Calculated properties

Q: What does r2SCAN+rVV10 give for Rb2SiS3 [#12]?
A: The 50 K vibrational entropy is 38.4 J/(mol K), the 100 K vibrational entropy is 90.0 J/(mol K), the 200 K vibrational entropy is 164.4 J/(mol K), the 298 K vibrational entropy is 215.4 J/(mol K), the 600 K vibrational entropy is 313.2 J/(mol K) and the 1000 K vibrational entropy is 388.2 J/(mol K).